DFT results

Ga$_{4}$SnSb$_{2}$Se (space group I-42m), Be at the Ga position (Be$_{\mathrm{Ga}}$)
functional: a hydrogen-like model (on r2SCAN+rVV10's band mass)
remark: a hydrogen-like estimate
defect's deepest level, from the nearer band edge: 0.02 eV
Be's acceptor level above the valence-band top: 0.02 eV

Ag$_{2}$HgGeTeS$_{3}$ (space group Cm), H interstitial (H$_{\mathrm{i}}$)
functional: a hydrogen-like model (on r2SCAN+rVV10's band mass)
remark: a hydrogen-like estimate
defect's deepest level, from the nearer band edge: 0.01 eV
defect's donor level, below the conduction-band bottom: 0.01 eV